First-principles data

Task: estimate the r²SCAN+rVV10 result for monoclinic InCeKSe$_{3}$ (P2$_{1}$/m).
Answer: ΔE$_{hull}$ 103 meV atom⁻¹, energy of cohesion 4.14 eV/atom, density of states at the Fermi level 0.79 per eV per atom, unenhanced Sommerfeld coefficient γ 11.10 mJ/(mol K²) and calculated density 4.79 g cm⁻³

Task: estimate the r²SCAN result for monoclinic AlAg$_{2}$La$_{8}$ (C2/m).
Answer: ΔE$_{hull}$ 24 meV atom⁻¹, energy of cohesion 3.88 eV/atom, density of states at the Fermi level 0.82 per eV per atom, unenhanced Sommerfeld coefficient γ 21.2 mJ/(mol K²) and calculated density 6.39 g cm⁻³

Q: What does r²SCAN give for orthorhombic Al$_{3}$Pt$_{2}$NiZrHf$_{2}$ (Amm2)?
A: The ΔE$_{hull}$ is 3 meV atom⁻¹, the energy of cohesion is 6.00 eV/atom, the density of states at the Fermi level is 0.21 per eV per atom, the unenhanced Sommerfeld coefficient γ is 4.50 mJ/(mol K²), the calculated density is 10.69 g cm⁻³ and the ΔH$_{f}$ (incl. SOC) is -0.978 eV/atom.

Task: estimate the r²SCAN result for Sr2Mg7 (R-3m).
Answer: ΔE$_{hull}$ 14 meV atom⁻¹, energy of cohesion 1.80 eV/atom, density of states at the Fermi level 0.55 per eV per atom, unenhanced Sommerfeld coefficient γ 11.61 mJ/(mol K²) and calculated density 2.19 g cm⁻³